DFT results

With r²SCAN+rVV10, we obtain for Pd1 Sb2 Y2 (P63mc, #186) a conventional cell volume of 252.3 Å³ and a number of formula units Z of 2. With EAM (force field), we obtain for Pd1 Pt3 (R-3m, #166) a unit cell volume (hexagonal axes, 12 atoms) of 178.9 Å³. With PET-OMAD-S (machine-learned potential), we obtain for Mg2 S1 Te1 (P3m1, #156) a cell volume of 110.0 Å³ and a number of formula units Z of 1. Calculations on Nd2 Si4 Th1 (Immm, #71) with DFT (r2SCAN) yield a unit-cell volume (Z = 2) of 314.4 Å³. Calculations on Cd1 Ga1 Mg1 Ti1 (Pmmm, #47) with PET-OMat-S (machine-learned potential) yield a unit cell volume (Z = 1) of 72.61 Å³. Calculations on B4 Cr1 Sm1 (Pbam, #55) with DFT-PBE yield a volume of the unit cell of 243.8 Å³ and a number of atoms in the cell of 24. Calculations on MgSnI4 (C2/m) with vdW-DF-cx yield a cell volume V (Z = 2) of 449.0 Å³. With DFT-PBE, we obtain for Ba1 O2 S1 Sn1 (P4mm, #99) a unit cell volume of 103.3 Å³ and a number of atoms in the cell of 5. With DFT (LDA), we obtain for c-boron monophosphide a volume of the unit cell (Z = 4) of 92.33 Å³. Calculations on Ge1 Nb12 Sn3 (Pmmm, #47) with DFT (r2SCAN) yield a volume of the unit cell of 292.0 Å³ and a number of formula units Z of 1. Calculations on Ce1 Fe1 Si2 (Cmcm, #63) with hybrid DFT (HSE06) yield a unit cell volume of 260.4 Å³ and a number of atoms in the cell of 16. With PBE+D3(BJ), we obtain for Al2 K2 S1 Se3 (P3m1, #156) a conventional cell volume of 216.8 Å³, a number of formula units Z of 1 and a volume per atom of 27.10 Å³. With DFT (r2SCAN), we obtain for Ni2OCl2 (I41/amd) a volume of the conventional unit cell (20 atoms) of 326.9 Å³. Calculations on rocksalt lead monoselenide (Fm-3m, #225) with DFT-PBEsol yield a conventional cell volume (8 atoms) of 227.7 Å³. With DFT (r2SCAN), we obtain for Ga4 La1 Ti2 (I4/mmm, #139) a unit cell volume (14 atoms) of 260.7 Å³. Calculations on Mg1 Na2 S2 (P-4m2, #115) with PBEsol+D3(BJ) yield a volume of the unit cell (Z = 1) of 118.7 Å³. With DFT (r2SCAN), we obtain for Hg4 Mg2 Se1 Te5 (Cm, #8) a unit cell volume of 808.8 Å³, a number of atoms in the cell of 24 and a volume per atom of 33.70 Å³. With DFT (r2SCAN), we obtain for Nb3 Rh1 Te6 (P6322, #182) a volume of the unit cell of 488.2 Å³, a number of atoms in the cell of 20 and a volume per atom of 24.41 Å³. Calculations on Ba2Sr3O5 (P-3m1) with DFT (r2SCAN) yield a unit-cell volume (20 atoms) of 369.2 Å³. With DFT (r2SCAN), we obtain for layered perovskite LiLaNb2O7 (I-4m2, #119) a cell volume (22 atoms) of 296.6 Å³ and a volume per atom of 13.48 Å³. Calculations on Au1 Cl4 Ga1 (Cmmm, #65) with PBE+D3(BJ) yield a cell volume V of 286.5 Å³, a number of formula units Z of 2 and a volume per atom of 23.87 Å³. Calculations on As1 Cu1 Li1 (P4/nmm, #129) with DFT (r2SCAN) yield a volume of the conventional unit cell of 91.26 Å³ and a number of atoms in the cell of 6. Calculations on La4 Ni1 Rh3 (Pmm2, #25) with DFT (r2SCAN) yield a cell volume V (Z = 1) of 187.7 Å³. With r²SCAN+rVV10, we obtain for potassium gallium disulfide (KGaS2) (I-42d, #122) a unit cell volume (16 atoms) of 392.8 Å³. With r²SCAN+D3(BJ)-ATM, we obtain for ScPtCuAl (F-43m) a volume of the unit cell of 243.4 Å³ and a number of atoms in the cell of 16. Calculations on sodium indate (NaInO2) (I-42d, #122) with DFT (r2SCAN) yield a volume of the conventional unit cell (16 atoms) of 246.9 Å³. With DFT (r2SCAN), we obtain for As1 Ga1 In1 Sb1 (R3m, #160) a volume of the conventional unit cell (hexagonal axes) of 690.5 Å³, a number of atoms in the cell of 24 and a volume per atom of 28.77 Å³. Calculations on Ba1 Fe2 Hf1 O6 (R3, #146) with DFT-PBE yield a unit cell volume (hexagonal axes, 30 atoms) of 380.7 Å³. Calculations on Br2 Cl2 Ge1 In2 (Immm, #71) with DFT (LDA) yield a cell volume V of 375.6 Å³, a number of atoms in the cell of 14 and a volume per atom of 26.83 Å³. Calculations on O8 W3 Zr1 (P2/m, #10) with PET-OMAD-S (machine-learned potential) yield a volume of the conventional unit cell (Z = 1) of 137.4 Å³ and a volume per atom of 11.45 Å³. With PET-OMat-S (machine-learned potential), we obtain for Ta2NbSi6 (C222) a unit cell volume of 265.1 Å³, a number of formula units Z of 2 and a volume per atom of 14.73 Å³. With DFT (r2SCAN), we obtain for Au3 In3 Pd2 (P-62m, #189) a volume of the conventional unit cell (8 atoms) of 147.4 Å³.